Computed values

## orthorhombic RuAl7 (No. 65)
PET-OMAD-S (machine-learned potential) results
volume of the unit cell (16 atoms): 238.3 Å³

## tetragonal K2CuAlP2 (No. 84)
HSE results
unit cell volume: 305.4 Å³
number of formula units Z: 2

## NiPt2 (I4/mmm)
BEEF-vdW results
cell volume: 86.52 Å³
number of formula units Z: 2
volume per atom: 14.42 Å³

## hexagonal Cs6HgC48 (No. 191)
r²SCAN results
volume of the conventional unit cell: 770.5 Å³
number of atoms in the cell: 55
volume per atom: 14.01 Å³

## monoclinic K2PdS3 (No. 12)
SevenNet-l3i5 (machine-learned potential) results
unit cell volume: 577.2 Å³
number of atoms in the cell: 24

## orthorhombic WNiBe (No. 63)
r²SCAN results
cell volume V: 267.1 Å³
number of atoms in the cell: 24

## hexagonal Ti3Hg2Cd3B4 (No. 187)
r²SCAN results
unit cell volume (12 atoms): 174.1 Å³

## RuPtZnAl (F-43m)
r²SCAN results
cell volume: 217.2 Å³
number of formula units Z: 4

## tetragonal RuO2 (No. 136)
WC results
conventional cell volume (6 atoms): 62.16 Å³

## monoclinic ordered NiGe0.5Si0.5 (No. 11)
WC results
volume of the unit cell: 100.7 Å³
number of atoms in the cell: 8

## tetragonal FeIrNi6 (No. 123)
HSE results
remark: doubtful
unit cell volume (Z = 1): 93.16 Å³

## tetragonal Cd2Zn (No. 139)
PET-OMAD-S (machine-learned potential) results
unit cell volume: 112.0 Å³
number of formula units Z: 2

## cubic K2AgSbCl6 (No. 225)
GGA-PBE results
unit cell volume (40 atoms): 1223 Å³

## trigonal Cs2LaLuS4 (No. 164)
r²SCAN+D3(BJ)-ATM results
unit cell volume: 239.0 Å³
number of formula units Z: 1

## monoclinic Sr11ZnV24O72 (No. 6)
r²SCAN results
unit cell volume: 1337 Å³
number of atoms in the cell: 108

## monoclinic CoIrPt2Cu2 (No. 12)
GGA-PBEsol results
unit-cell volume (Z = 2): 158.0 Å³